Simulation summary

Task: estimate the r2SCAN+U result for F4 Mg1 Mn1 (Cmmm).
Answer: electrons per atom (filled shells, Mn 3d) 5.1, band centre from the valence band top (filled shells, Mn 3d) -1.75 eV, electrons per atom (filled shells, F 2p) 5.8 and band centre from the valence band top (filled shells, F 2p) -4.53 eV

Task: estimate the r2SCAN+rVV10 result for C5H9Cl4FeN2 (P2_1).
Answer: electrons per atom (filled shells, C 2p) 2.9, band centre from the valence band top (filled shells, C 2p) -4.79 eV, electrons per atom (filled shells, Cl 3p) 5.5 and band centre from the valence band top (filled shells, Cl 3p) -1.57 eV

Q: What does r2SCAN+rVV10 give for Cs1 Pb2 Rb1 Sb2 (P3m1)?
A: The electrons per atom (filled shells, Cs 5p) is 5.9, the band centre from the valence band top (filled shells, Cs 5p) is -9.87 eV, the electrons per atom (filled shells, Rb 4p) is 6.0, the band centre from the valence band top (filled shells, Rb 4p) is -12.30 eV, the electrons per atom (filled shells, Pb 6s) is 1.8 and the band centre from the valence band top (filled shells, Pb 6s) is -8.35 eV.

Q: What does DFT (r2SCAN) give for Ca2RhIrSn4 (Amm2)?
A: The electrons per atom (filled shells, Rh 4d) is 8.6, the band centre from the Fermi level (filled shells, Rh 4d) is -2.52 eV, the electrons per atom (filled shells, Ir 5d) is 8.3, the band centre from the Fermi level (filled shells, Ir 5d) is -2.68 eV, the electrons per atom (filled shells, Sn 5s) is 1.5 and the band centre from the Fermi level (filled shells, Sn 5s) is -7.75 eV.

Task: estimate the DFT (r2SCAN) result for N5 Ti1 Zr4 (I4/m).
Answer: electrons per atom (filled shells, Zr 4d) 2.4, band centre from the Fermi level (filled shells, Zr 4d) -4.41 eV, electrons per atom (filled shells, Ti 3d) 2.5, band centre from the Fermi level (filled shells, Ti 3d) -3.24 eV, electrons per atom (filled shells, N 2p) 4.2 and band centre from the Fermi level (filled shells, N 2p) -5.30 eV

Task: estimate the r2SCAN+rVV10 result for Ce1 P2 Rb1 S6 (P2_1/c).
Answer: electrons per atom (filled shells, S 3p) 4.6 and band centre from the valence band top (filled shells, S 3p) -3.06 eV

Task: estimate the r2SCAN+rVV10 result for C13H9ClN2O2S (P-1).
Answer: electrons per atom (filled shells, N 2p) 3.6, band centre from the valence band top (filled shells, N 2p) -4.81 eV, electrons per atom (filled shells, S 3p) 1.6, band centre from the valence band top (filled shells, S 3p) -7.59 eV, electrons per atom (filled shells, Cl 3p) 5.1 and band centre from the valence band top (filled shells, Cl 3p) -3.17 eV

Task: estimate the r2SCAN+rVV10 result for C30H44N2O4 (P-1).
Answer: electrons per atom (filled shells, N 2p) 3.3 and band centre from the valence band top (filled shells, N 2p) -4.76 eV

Q: What does r2SCAN+rVV10 give for Au1 Ce1 Sb2 (P4/nmm)?
A: The electrons per atom (filled shells, Ce 5d) is 2.3, the band centre from the Fermi level (filled shells, Ce 5d) is -2.92 eV, the electrons per atom (filled shells, Ce 4f) is 1.2, the band centre from the Fermi level (filled shells, Ce 4f) is -0.47 eV, the electrons per atom (filled shells, Au 5d) is 9.7 and the band centre from the Fermi level (filled shells, Au 5d) is -4.87 eV.

Task: estimate the DFT (r2SCAN) result for As2 Sc3 Te1 (I4/mmm).
Answer: electrons per atom (filled shells, Sc 3d) 1.8, band centre from the Fermi level (filled shells, Sc 3d) -3.04 eV, electrons per atom (filled shells, As 4s) 1.6, band centre from the Fermi level (filled shells, As 4s) -11.22 eV, electrons per atom (filled shells, As 4p) 4.1 and band centre from the Fermi level (filled shells, As 4p) -3.11 eV

Q: What does DFT (r2SCAN) give for Au4 Si3 Sn1 Sr2 (P-4m2)?
A: The electrons per atom (filled shells, Si 3p) is 3.3 and the band centre from the Fermi level (filled shells, Si 3p) is -3.31 eV.

Q: What does DFT (r2SCAN) give for Au2 In1 Y2 (P4/mbm)?
A: The electrons per atom (filled shells, In 5p) is 2.4 and the band centre from the Fermi level (filled shells, In 5p) is -2.26 eV.

Task: estimate the DFT (r2SCAN) result for In1 O3 Sc1 (R-3).
Answer: electrons per atom (filled shells, O 2p) 5.0 and band centre from the valence band top (filled shells, O 2p) -1.61 eV

Q: What does r2SCAN+rVV10 give for C12H12Br4O2 (C2/c)?
A: The electrons per atom (filled shells, Br 4p) is 5.0 and the band centre from the valence band top (filled shells, Br 4p) is -2.22 eV.

Q: What does DFT (r2SCAN) give for F3 Mo1 O2 Rb1 (Imma)?
A: The electrons per atom (filled shells, Rb 4p) is 6.0, the band centre from the valence band top (filled shells, Rb 4p) is -7.93 eV, the electrons per atom (filled shells, Mo 4d) is 3.3, the band centre from the valence band top (filled shells, Mo 4d) is -3.91 eV, the electrons per atom (filled shells, O 2p) is 4.6 and the band centre from the valence band top (filled shells, O 2p) is -1.75 eV.

Q: What does r2SCAN+rVV10 give for C8H8O3S (P2_1/c)?
A: The electrons per atom (filled shells, S 3p) is 1.7 and the band centre from the valence band top (filled shells, S 3p) is -6.54 eV.

Task: estimate the r2SCAN+rVV10 result for C14H12CoN4O2 (C2/c).
Answer: electrons per atom (filled shells, N 2p) 3.8, band centre from the valence band top (filled shells, N 2p) -4.58 eV, electrons per atom (filled shells, H 1s) 0.7 and band centre from the valence band top (filled shells, H 1s) -6.36 eV

Task: estimate the r2SCAN+U result for F6 In1 V1 (Fm-3m).
Answer: electrons per atom (filled shells, In 5s) 0.4, band centre from the valence band top (filled shells, In 5s) -7.76 eV, electrons per atom (filled shells, In 5p) 0.5, band centre from the valence band top (filled shells, In 5p) -5.79 eV, electrons per atom (filled shells, V 3d) 2.9 and band centre from the valence band top (filled shells, V 3d) -2.30 eV

Q: What does DFT (r2SCAN) give for Cr1 Pt3 Si4 Y2 (P-4m2)?
A: The electrons per atom (filled shells, Si 3p) is 3.0 and the band centre from the Fermi level (filled shells, Si 3p) is -4.06 eV.

Task: estimate the r2SCAN+U result for K2UO2(C2O4)(SO4)·3H2O (P-1).
Answer: electrons per atom (filled shells, H 1s) 0.4, band centre from the valence band top (filled shells, H 1s) -6.55 eV, electrons per atom (filled shells, C 2p) 1.8, band centre from the valence band top (filled shells, C 2p) -6.94 eV, electrons per atom (filled shells, S 3p) 1.2 and band centre from the valence band top (filled shells, S 3p) -5.72 eV

Task: estimate the r2SCAN+rVV10 result for C6H6IN (P3_2).
Answer: electrons per atom (filled shells, C 2p) 2.8, band centre from the valence band top (filled shells, C 2p) -5.07 eV, electrons per atom (filled shells, H 1s) 0.6, band centre from the valence band top (filled shells, H 1s) -6.55 eV, electrons per atom (filled shells, N 2p) 4.1 and band centre from the valence band top (filled shells, N 2p) -5.68 eV

Q: What does DFT (r2SCAN) give for Bi1 Ca6 Pd2 (Immm)?
A: The electrons per atom (filled shells, Pd 4d) is 9.7, the band centre from the Fermi level (filled shells, Pd 4d) is -3.00 eV, the electrons per atom (filled shells, Bi 6s) is 1.9, the band centre from the Fermi level (filled shells, Bi 6s) is -11.04 eV, the electrons per atom (filled shells, Bi 6p) is 4.8 and the band centre from the Fermi level (filled shells, Bi 6p) is -2.54 eV.

Task: estimate the DFT (r2SCAN) result for In2 Ni4 Sc1 Zr1 (P-6m2).
Answer: electrons per atom (filled shells, Sc 3d) 1.9, band centre from the Fermi level (filled shells, Sc 3d) -1.96 eV, electrons per atom (filled shells, Zr 4d) 3.1, band centre from the Fermi level (filled shells, Zr 4d) -2.30 eV, electrons per atom (filled shells, Ni 3d) 8.9 and band centre from the Fermi level (filled shells, Ni 3d) -1.79 eV

Task: estimate the DFT (r2SCAN) result for LuIrH3 (Cmcm).
Answer: electrons per atom (filled shells, H 1s) 1.1 and band centre from the Fermi level (filled shells, H 1s) -7.00 eV